compound, space group, functional, result
hexagonal NbS2Sn, #194, r2SCAN meta-GGA, volume of the conventional unit cell (8 atoms) 168.9 Å³
monoclinic CaMn2O8P2, #15, r2SCAN+U, volume of the conventional unit cell (104 atoms) 1330 Å³
orthorhombic Cl3Cs2Tl, #71, AM05, volume of the conventional unit cell 476.8 Å³; number of atoms in the cell 12; volume per atom 39.73 Å³
tetragonal Ca2Ga4MgPt3, #115, r2SCAN meta-GGA, volume of the conventional unit cell 192.1 Å³; number of atoms in the cell 10
KGdIr2Se6, P4/mmm, DFT (PBE), volume of the conventional unit cell 239.0 Å³; number of atoms in the cell 10; volume per atom 23.90 Å³
hexagonal CaS6SnY2, #187, PET-OMat-S (machine-learned potential), volume of the conventional unit cell (10 atoms) 260.5 Å³; volume per atom 26.05 Å³
BeZnSeTe, P3m1, DFT (PBE), volume of the conventional unit cell 93.04 Å³; number of atoms in the cell 4; volume per atom 23.26 Å³
MnRhCoGe, F-43m, r2SCAN meta-GGA, volume of the conventional unit cell 204.7 Å³; number of formula units Z 4; volume per atom 12.79 Å³
rhombohedral Pb2SnTe4Zn, #166, DFT (PBEsol), volume of the conventional unit cell (hexagonal axes) 719.1 Å³; number of formula units Z 3; volume per atom 29.96 Å³
C4H2ClN3O2, Pna21, r2SCAN+rVV10, volume of the conventional unit cell (Z = 4) 558.2 Å³
cubic F2O3Si2, #199, r2SCAN meta-GGA, volume of the conventional unit cell 626.9 Å³; number of atoms in the cell 28; volume per atom 22.39 Å³
orthorhombic CoNi2Pt6, #69, r2SCAN meta-GGA, volume of the conventional unit cell (Z = 4) 501.8 Å³; volume per atom 13.94 Å³
monoclinic In4S2Se3, #12, r2SCAN+rVV10, volume of the conventional unit cell 1024 Å³; number of atoms in the cell 36; volume per atom 28.44 Å³
trigonal CN2Ta2Ti, #156, HSE06 hybrid DFT, volume of the conventional unit cell (Z = 1) 63.76 Å³
monoclinic RbTaO3, C2/m, SevenNet-l3i5 (machine-learned potential), volume of the conventional unit cell (Z = 8) 690.9 Å³
Y4CrOS6, Pmn21, r2SCAN meta-GGA, volume of the conventional unit cell (Z = 4) 931.7 Å³
orthorhombic AuNiPdZn, #47, r2SCAN meta-GGA, volume of the conventional unit cell 56.07 Å³; number of atoms in the cell 4
monoclinic Br2Hg3Se2, #12, revPBE+D3, volume of the conventional unit cell 1593 Å³; number of formula units Z 8
hexagonal GeTlZn, #186, DFT (PBEsol), volume of the conventional unit cell (Z = 2) 145.5 Å³; volume per atom 24.25 Å³
triclinic AlGa4NP4, #1, DFT (PBEsol), volume of the conventional unit cell (Z = 1) 179.4 Å³
monoclinic GeO8Sc4, #12, MACE-MPA-0+D3(BJ) (machine-learned potential), volume of the conventional unit cell 311.8 Å³; number of formula units Z 2
tetragonal Al2InN3, #119, optB88-vdW, volume of the conventional unit cell 146.2 Å³; number of atoms in the cell 12; volume per atom 12.19 Å³
cubic F6FeNa2Rb, #225, r2SCAN+U, volume of the conventional unit cell (40 atoms) 723.2 Å³
WCu4, C2/m, HSE06 hybrid DFT, volume of the conventional unit cell (10 atoms) 130.8 Å³
Mn3Pt12Cu, P4/mmm, r2SCAN meta-GGA, volume of the conventional unit cell (Z = 1) 236.7 Å³
monoclinic HfMoN4Nb2, #10, WC, volume of the conventional unit cell (8 atoms) 86.12 Å³
tetragonal Cl3CsLi2, #115, r2SCAN meta-GGA, volume of the conventional unit cell 151.9 Å³; number of atoms in the cell 6; volume per atom 25.31 Å³
tetragonal Eu2MgSi2, #127, r2SCAN meta-GGA, volume of the conventional unit cell 244.2 Å³; number of formula units Z 2; volume per atom 24.42 Å³
cubic Be4STe3, #215, PET-OMAD-S (machine-learned potential), volume of the conventional unit cell 159.7 Å³; number of atoms in the cell 8
ZrNi5As, P4/mmm, r2SCAN+rVV10, volume of the conventional unit cell (7 atoms) 90.80 Å³
tetragonal C3HfY2, #139, rev-vdW-DF2, volume of the conventional unit cell (12 atoms) 176.8 Å³
tetragonal Mg5S4Se, #119, PBEsol+D3(BJ), volume of the conventional unit cell 461.3 Å³; number of formula units Z 2; volume per atom 23.06 Å³